Calculated properties

DFT-LDA predicts that BaMgAg2 (space group R-3m) has an electronic density of states near the Fermi level (within about 0.2 eV) of 0.527 states/eV per atom and an average vF of 5.888 10⁵ m/s.
DFT (PBEsol) gives La6InGa2 (space group P-62m, #189) an electronic density of states near the Fermi level (within about 0.2 eV) of 0.858 states/eV per atom, a modulus of rigidity (Hill average) of 16.38 GPa, a modulus of elasticity (Hill average) of 44.02 GPa, an elastic constant C11 of 67.87 GPa, an elastic constant C12 of 43.98 GPa and an elastic constant C13 of 34.97 GPa.
HSE06 hybrid DFT gives the Sr2PtIn6 (0001) surface (space group P-3m1, #164) (12.6 Å thick) (remark: doubtful) an electronic density of states near the Fermi level (within about 0.2 eV) of 0.570 states/eV per atom.
DFT (PBEsol) gives the Mo4BSi (110) surface (space group P4/mcc, #124) (8.1 Å thick) an electronic density of states near the Fermi level (within about 0.2 eV) of 0.856 states/eV per atom.
r2SCAN meta-GGA gives Ag2LaInSi (space group I4mm, #107) an electronic density of states near the Fermi level (within about 0.2 eV) of 0.361 states/eV per atom, a free-carrier plasma energy averaged over all directions of 4.649 eV, a Drude plasma frequency for light polarized in the basal plane of 4.269 eV, a c-axis Drude plasma frequency of 5.330 eV, a direction-averaged resistivity scaling figure of merit (ρ0λ) of 16.72 10⁻¹⁶ Ω m² and an ab-plane ρ × λ of 20.02 10⁻¹⁶ Ω m².
PBEsol+SOC predicts that Ag2CuSi (space group P4/mmm, #123) has an electronic density of states near the Fermi level (within about 0.2 eV) of 0.320 states/eV per atom and an average vF of 9.193 10⁵ m/s.
DFT (PBEsol) gives FeNiF6 (space group R-3) an electronic density of states near the Fermi level (within about 0.2 eV) of 0.229 states/eV per atom, a spin polarisation near the Fermi level of 66.41 % and a maximum spin magnetic moment on a single atom of 3.491 μB.
WC predicts that the La2PdAgGe2 (11-20) surface (space group P-6m2, #187) (8.8 Å thick) has an electronic density of states near the Fermi level (within about 0.2 eV) of 0.827 states/eV per atom.
r2SCAN meta-GGA gives V3Cr3Ge2 (space group R32, #155) ((0001) in-plane biaxial strain of -0.8%) an electronic density of states near the Fermi level (within about 0.2 eV) of 0.463 states/eV per atom, a strain energy of 2.187 meV/atom and an average of the two in-plane principal stresses (tension taken as positive) of -3.458 GPa.
HISS gives VW2 (space group I4/mmm, #139) an electronic density of states near the Fermi level (within about 0.2 eV) of 0.414 states/eV per atom and an average vF of 7.158 10⁵ m/s.
AM05 gives Sc2HfRu3Si3 (space group Amm2, #38) an electronic density of states near the Fermi level (within about 0.2 eV) of 0.359 states/eV per atom.
SG4 predicts that LiNi2P2 (space group I4/mmm, #139) ((001) in-plane biaxial strain of +1.5%) has an electronic density of states near the Fermi level (within about 0.2 eV) of 0.492 states/eV per atom, a strain energy of 3.135 meV/atom and an average of the two in-plane principal stresses (tension taken as positive) of 2.854 GPa.
DFT (PBEsol) gives the HfNiSi3 (100) surface (space group Cmmm, #65) (3.9 Å thick) an electronic density of states near the Fermi level (within about 0.2 eV) of 0.455 states/eV per atom.
DFT (PBEsol) gives Ru2AgCu3 (space group Amm2, #38) (under 1.5 GPa pressure) an electronic density of states near the Fermi level (within about 0.2 eV) of 1.202 states/eV per atom.
DFT (PBEsol) gives YMnAl2 (space group Cmcm, #63) an electronic density of states near the Fermi level (within about 0.2 eV) of 0.707 states/eV per atom, a spin polarisation near the Fermi level of -0.77 %, a modulus of rigidity (Hill average) of 48.46 GPa, a modulus of elasticity (Hill average) of 121.7 GPa, a maximum spin magnetic moment on a single atom of 2.783 μB and a Poisson's ratio from the Hill-averaged bulk and shear moduli of 0.256.
DFT (PBEsol) gives the (110) surface of Mg4Ag5Bi (space group P4/mmm) (9.5 Å film) an electronic density of states near the Fermi level (within about 0.2 eV) of 0.337 states/eV per atom.
DFT-LDA gives Zr2W2C3 (space group Imm2) (on the lattice of Ti2W2C3) an electronic density of states near the Fermi level (within about 0.2 eV) of 0.381 states/eV per atom.
r2SCAN meta-GGA gives Ti2SiGe (space group Amm2, #38) an electronic density of states near the Fermi level (within about 0.2 eV) of 0.367 states/eV per atom, an average vF of 2.882 10⁵ m/s, a free-carrier plasma energy averaged over all directions of 2.594 eV and a direction-averaged resistivity scaling figure of merit (ρ0λ) of 28.61 10⁻¹⁶ Ω m².
SCAN predicts that TiNb6Ga (space group Amm2, #38) has an electronic density of states near the Fermi level (within about 0.2 eV) of 1.060 states/eV per atom.
HISS gives Zr4CuGa (space group I422, #97) an electronic density of states near the Fermi level (within about 0.2 eV) of 0.632 states/eV per atom.
GFN1-xTB (tight binding) predicts that PtWS4 (space group R-3m, #166) (remark: doubtful: it relaxed to a cell whose proportions differ from the given one's by over 8%) has an electronic density of states near the Fermi level (within about 0.2 eV) of 0.254 states/eV per atom.
OFR2 predicts that SbRh3 (space group Pm-3m, #221) has an electronic density of states near the Fermi level (within about 0.2 eV) of 0.534 states/eV per atom and an average vF of 3.352 10⁵ m/s.
OFR2 gives Sn3Ge2Si3 (space group P3m1, #156) (under 1 GPa pressure) an electronic density of states near the Fermi level (within about 0.2 eV) of 0.162 states/eV per atom.
AM05 predicts that Fe3GaAl2 (space group P4/mmm, #123) ((001) in-plane biaxial strain of -2.4%) has an electronic density of states near the Fermi level (within about 0.2 eV) of 1.101 states/eV per atom, a spin polarisation near the Fermi level of -71.09 %, a maximum spin magnetic moment on a single atom of 0.777 μB, a strain energy of 6.609 meV/atom and an average of the two in-plane principal stresses (tension taken as positive) of -7.019 GPa.